Calculated properties

We ran r²SCAN on MnCuAs (Pnma) and found that its cell volume (12 atoms) is 181.9 Å³.

When PtMg₂O₄ (No. 55) is calculated with r²SCAN, the cell volume is 142.9 Å³ and the number of formula units Z is 2.

When MgNiO₂HF (No. 59) is calculated with r2SCAN+U, the cell volume (12 atoms) is 105.5 Å³.

We ran r²SCAN on BiSn₂Cu₆Ni₃ (No. 156) and found that its cell volume is 169.3 Å³ and its number of atoms in the cell is 12.

We ran r²SCAN on Sc₂B₂C (No. 166) and found that its cell volume (hexagonal axes) is 169.0 Å³ and its number of atoms in the cell is 15.

When InSe (P63/m) is calculated with r2SCAN+rVV10, the cell volume is 889.7 Å³ and the number of atoms in the cell is 24.

We ran LDA on LaYPdZn (F-43m) and found that its cell volume (16 atoms) is 355.0 Å³.

When CsCl-type ruthenium monoaluminide is calculated with BLYP, the cell volume (Z = 1) is 28.11 Å³.

We ran GGA-PBEsol on CoFeAs₂ (No. 31) and found that its cell volume is 102.5 Å³, its number of atoms in the cell is 8 and its volume per atom is 12.81 Å³.

When AlRh₂Ti (No. 225) is calculated with MACE-MPA-0 (machine-learned potential), the cell volume (Z = 4) is 227.8 Å³ and the volume per atom is 14.24 Å³.

We ran HSE on Pd₂CaSiAs (No. 107) and found that its cell volume (Z = 2) is 179.4 Å³.

When YAuSnS3 (Cmcm) is calculated with r²SCAN, the cell volume (Z = 4) is 584.5 Å³.

We ran GGA-PBEsol on β-trilithium vanadate and found that its cell volume (Z = 2) is 167.3 Å³.

We ran GGA-PBEsol on TaGaSrO₅ (No. 15) and found that its cell volume (Z = 4) is 436.2 Å³.

We ran PET-MAD-S 1.6+D3(BJ) (machine-learned potential) on CaMgBa₂Se₄ (No. 10) and found that its cell volume is 230.8 Å³ and its number of formula units Z is 1.

When Al₃Ga₄P₄As₃ (No. 160) is calculated with MACE-MPA-0 (machine-learned potential), the cell volume (hexagonal axes) is 923.3 Å³ and the number of formula units Z is 3.